Mn2Ni3Pt3 (space group Pmmm, no. 47) | r2SCAN (remark: metallic, and in good metals electrons carry most of the heat) | bulk over shear modulus: 2.09 | longitudinal sound speed: 4.86 km/s | transverse sound speed: 2.63 km/s | mean sound speed: 2.93 km/s | Debye temperature: 369 K | minimum lattice thermal conductivity: 1.0 W/(m K)
Ge2SnTe4 (space group C2/m) | PBEsol | volume: 29.0 Å³/atom
Mn3Co4Al (space group I4/mmm) | r2SCAN | mean energy of a set of vacancies: 2.01 eV
BaGdO (space group P4/mmm) | r2SCAN | density: 4.91 g/cm³ | cohesive energy: 4.98 eV/atom | states at Fermi level: 0.44 per eV per atom
InGa4P3As2 (space group R3m), at 1.5 GPa | PBEsol | lowest optical phonon at the zone centre (negative if imaginary): 41.51 cm⁻¹
NaCuPdF6 (space group P42nm) | r2SCAN+U | quadrupole coupling size (Cu): 142 MHz | highest NQR line (Cu): 71.0 MHz
BeCaSSe (space group P3m1, no. 156) | PBEsol | energy of formation: -1.05 eV/atom
Ba2LaRhO6 (space group Fm-3m, no. 225) | r2SCAN | bulk over shear modulus: 2.76 | longitudinal sound speed: 5.52 km/s | transverse sound speed: 2.73 km/s | mean sound speed: 3.06 km/s | Debye temperature: 364 K | minimum lattice thermal conductivity: 0.98 W/(m K)
CsNiS (space group C2/m, no. 12) | r2SCAN+rVV10 | plasma frequency: 2.43 eV | rms Fermi velocity: 4.53 ×10⁵ m/s | resistivity times mean free path: 37.9 ×10⁻¹⁶ Ω m² | lowest plasma frequency: 0.17 eV | highest plasma frequency: 4.15 eV | resistivity times mean free path along best axis: 13.0 ×10⁻¹⁶ Ω m²
BaCa2Y6O12 (space group P-6), at 600 K | r2SCAN | lattice thermal conductivity within one 100 nm grain (a): 1.3 W/(m K) | lattice thermal conductivity within one 100 nm grain (b): 1.3 W/(m K) | lattice thermal conductivity within one 100 nm grain (c): 2.8 W/(m K)
Y4AsP2 (space group P21/m, no. 11), Y-site Zr (next to 4 P), 1 in 16 | PBEsol | substitution energy: 0.84 eV
AgIrTeO6 (space group P-31c, no. 163) | r2SCAN | volume: 12.9 Å³/atom
Ta2VSe6 (space group C2/m, no. 12) | r2SCAN+rVV10 | plasma frequency: 0.73 eV | rms Fermi velocity: 1.47 ×10⁵ m/s | resistivity times mean free path: 177 ×10⁻¹⁶ Ω m² | lowest plasma frequency: 0.32 eV | highest plasma frequency: 1.08 eV | resistivity times mean free path along best axis: 86.1 ×10⁻¹⁶ Ω m²
cubic Bi2Ru2O7(111) contact on orthorhombic Ag3PS4(010) | r2SCAN+rVV10 with HSE06 band edges (remark: this method failed a lab check: a barrier's change between two metals on one substrate) | electron barrier: 0.80 eV | hole barrier: 1.49 eV
Y4FeZn (space group C2/c) | r2SCAN | mean Bader charge (Y): 1.07 e | mean Bader charge (Fe): -2.22 e | mean Bader charge (Zn): -2.07 e
LiTi2I6 (space group P-1) | r2SCAN+U+rVV10 shifted to the HSE06 gap | refractive index at 589 nm (at 20° from a): 2.25 | refractive index at 589 nm (at 16° from b): 2.37 | refractive index at 589 nm (at 31° from c): 2.46
Ag6Te87Se7 glass | r2SCAN+rVV10 (remark: a learned potential made the glass) | harmonic heat capacity (100 K): 0.174 J/(g K) | harmonic heat capacity (150 K): 0.189 J/(g K) | harmonic heat capacity (200 K): 0.195 J/(g K) | harmonic heat capacity (250 K): 0.197 J/(g K) | harmonic heat capacity (300 K): 0.199 J/(g K) | harmonic heat capacity (400 K): 0.200 J/(g K)
KScS4 (space group P4/nbm) | r2SCAN with spin–orbit coupling | r2SCAN gap with the coupling: 0.95 eV
CsBaAcCl6 (space group P-31c) | r2SCAN+rVV10 | energy of formation: -2.72 eV/atom
P-4m2 Ga2AsP(100) [zincblende (110)] on I-42d ZnSnP2(110) | r2SCAN+rVV10 with HSE06 band edges (remark: not checked against measurements) | valence offset (film less substrate): 0.18 eV | conduction offset (film less substrate): 0.22 eV
Ba3CrHf2O9 (space group C2/m) | r2SCAN+U | mean spins with what they induce (Cr): 2 μB
CsKHfO3 (space group Cmcm) | r2SCAN shifted to the HSE06 gap | refractive index at 589 nm (along a): 1.75 | refractive index at 589 nm (along b): 1.81 | refractive index at 589 nm (along c): 1.80
Sr2P2S6 (space group P21/c, no. 14), S-site Br, site 4e at 0.36 0.5 0.26 | r2SCAN with HSE06 band edges | transition level above valence band (+1/0): 2.13 eV | transition level below conduction band (+1/0): 2.14 eV | transition level above valence band (0/-1): 2.22 eV | transition level below conduction band (0/-1): 2.05 eV
Nb14VSn (space group P4/mmm, no. 123), 119Sn nuclear gamma resonance (NGR) spectrum | r2SCAN | isomer shift against CaSnO3 or SnO2 (Sn): 1.42 mm/s | quadrupole splitting (Sn): 0.10 mm/s | field gradient Vzz (Sn): -1.18 ×10²¹ V/m² | field gradient's asymmetry (Sn): 0.00
Hf2PbC (space group P63/mmc) | r2SCAN+rVV10 | shear modulus: 87 GPa | Young's modulus: 215 GPa
YBiO3 (space group R3c, no. 161), Bi-site Sn | r2SCAN with HSE06 band edges | transition level above valence band (+1/-1): 2.51 eV | transition level below conduction band (+1/-1): 1.79 eV
B2 ScAu, (111) facet, terminated by Au over Sc and, on the other side, terminated by Sc over Au | r2SCAN | mean surface energy: 1.36 J/m² | mean tensile surface stress averaged over directions: 1.5 N/m
Zr2FeSi2 (space group Immm, no. 71) | r2SCAN | states at the Fermi level per eV per atom of its element (Zr 4d): 0.61 | states at the Fermi level per eV per atom of its element (Fe 3d): 0.98 | states at the Fermi level per eV per atom of its element (Si 3p): 0.11
La2MgIr4Sb3 (space group P-4m2, no. 115), 193Ir nuclear gamma resonance (NGR) spectrum | r2SCAN | mean isomer shift against Ir metal: -0.47 mm/s
Rh(001) on BeO(10−10) (wurtzite type) | r2SCAN+rVV10 with HSE06 band edges | electron barrier: 5.58 eV
ScSe2 (space group P-1, no. 2) | r2SCAN+rVV10 | elastic constant (C45): 5.7 GPa | elastic constant (C46): -7.7 GPa | elastic constant (C56): 5.1 GPa
NiRuCuSi (space group F-43m, no. 216) | r2SCAN (remark: metallic, and in good metals electrons carry most of the heat) | bulk over shear modulus: 2.97 | longitudinal sound speed: 6.23 km/s | transverse sound speed: 3.01 km/s | mean sound speed: 3.38 km/s | Debye temperature: 444 K | minimum lattice thermal conductivity: 1.3 W/(m K)